Calculated properties

SevenNet-0 (machine-learned potential) gives MnTe (space group P42/mnm, tetragonal) (remark: not the ground state) a minimum optical phonon frequency ω_min at the Γ point (imaginary modes negative) of 16.73 1/cm.

SevenNet-l3i5 (machine-learned potential) predicts that Mg2ZnCdSn2O8 (space group Imm2, orthorhombic) has a minimum optical phonon frequency ω_min at the Γ point (imaginary modes negative) of 107.8 1/cm.

r2SCAN meta-GGA predicts that CaCo2O6 (space group P-31m, trigonal) (ε = +2.25% along [11-20], all other strain components zero) (remark: doubtful: the cells may differ in a second way, such as a distortion that only some of them made, so their differences needn't come from the stated change) has a minimum optical phonon frequency ω_min at the Γ point (imaginary modes negative) of -296.8 1/cm.

BEEF-vdW gives Ca3Al (space group P-6m2) a minimum optical phonon frequency ω_min at the Γ point (imaginary modes negative) of 53.80 1/cm.

r²SCAN+D3(BJ) predicts that ilmenite-type ZnSiO3 (space group R-3) (at 10 GPa) has a minimum optical phonon frequency ω_min at the Γ point (imaginary modes negative) of 168.6 1/cm, a ⟨ε∞⟩ of 3.482, an orientationally averaged refractive index in the long-wavelength limit of 1.866 and an optical birefringence (extraordinary minus ordinary) of 0.015. Experimentally, ZnSiO3 (amorphous) at ambient pressure has a refractive index of 1.65 (at 589 nm).

optPBE-vdW predicts that Be2ZnCdTe4 (space group Pm, monoclinic) has a minimum optical phonon frequency ω_min at the Γ point (imaginary modes negative) of 36.60 1/cm.

r2SCAN meta-GGA predicts that Ag2AuIn (space group P4/mmm, tetragonal) (constrained to the Pd2AuIn lattice) has a minimum optical phonon frequency ω_min at the Γ point (imaginary modes negative) of 82.19 1/cm.

HSE06 hybrid DFT gives NiCo2Al3 (space group P4/mmm, tetragonal) a minimum optical phonon frequency ω_min at the Γ point (imaginary modes negative) of 152.6 1/cm.

SevenNet-0 (machine-learned potential) gives InAl5NAs5 (space group P3m1, trigonal) a minimum optical phonon frequency ω_min at the Γ point (imaginary modes negative) of -156.9 1/cm.

GFN1-xTB (tight binding) predicts that AlB4P3As2 (space group R3m, rhombohedral) (under 6 GPa) has a minimum optical phonon frequency ω_min at the Γ point (imaginary modes negative) of 23.50 1/cm.

r2SCAN meta-GGA predicts that CaV2O6 (space group C2/m, monoclinic) ((001) plane strained biaxially by -4.5%, remaining dimensions unchanged) has a minimum optical phonon frequency ω_min at the Γ point (imaginary modes negative) of 100.6 1/cm, a ⟨ε∞⟩ of 3.991 and an orientationally averaged refractive index in the long-wavelength limit of 1.998.

r2SCAN meta-GGA predicts that Cu2CdSiSSe3 (space group Cm, monoclinic) (+0.8% axial strain in the [100] direction) has a minimum optical phonon frequency ω_min at the Γ point (imaginary modes negative) of 49.79 1/cm.

PBE0 gives M-type YTaO4 (ε = +3% along [100], all other strain components zero) a minimum optical phonon frequency ω_min at the Γ point (imaginary modes negative) of 102.1 1/cm.

HSEsol gives VWRhPt (space group Pmmm, orthorhombic) a minimum optical phonon frequency ω_min at the Γ point (imaginary modes negative) of 119.4 1/cm.

PET-OMat-S (machine-learned potential) gives CdMoF6 (space group P63/mmc, hexagonal) a minimum optical phonon frequency ω_min at the Γ point (imaginary modes negative) of -107.8 1/cm.

DFT (PBEsol) predicts that CdHgZn2Se4 (space group P3m1, trigonal) has a minimum optical phonon frequency ω_min at the Γ point (imaginary modes negative) of 20.40 1/cm.

MACE-MPA-0 (machine-learned potential) gives Sn6SSeTe4 (space group P-3m1) a minimum optical phonon frequency ω_min at the Γ point (imaginary modes negative) of -29.11 1/cm.

rigid-ion Morse (force field) predicts that ordered Si0.5Ge0.5O2 (space group P1, triclinic) (under 4 GPa) has a minimum optical phonon frequency ω_min at the Γ point (imaginary modes negative) of 88.79 1/cm.

DFT (PBEsol) gives Zn3TiRh4 (space group P4/mmm, tetragonal) (constrained to the Al3TiRh4 lattice) a minimum optical phonon frequency ω_min at the Γ point (imaginary modes negative) of 94.17 1/cm.

rVV10 gives MnFe4Co2Pt (space group I4/mmm, tetragonal) a minimum optical phonon frequency ω_min at the Γ point (imaginary modes negative) of 84.70 1/cm.

r2SCAN meta-GGA predicts that ordered MnS0.8Se0.2 (space group Cm, monoclinic) (remark: not the ground state) has a minimum optical phonon frequency ω_min at the Γ point (imaginary modes negative) of 57.48 1/cm.

SevenNet-0 (machine-learned potential) gives 3C-BaRuO3 a minimum optical phonon frequency ω_min at the Γ point (imaginary modes negative) of 113.7 1/cm.

SevenNet-l3i5 (machine-learned potential) gives In5NP3As (space group Imm2, orthorhombic) (ε = -3% along [100], all other strain components zero) a minimum optical phonon frequency ω_min at the Γ point (imaginary modes negative) of 47.40 1/cm.

r2SCAN meta-GGA predicts that Au2SiSe3 (space group Imm2, orthorhombic) has a minimum optical phonon frequency ω_min at the Γ point (imaginary modes negative) of -31.50 1/cm.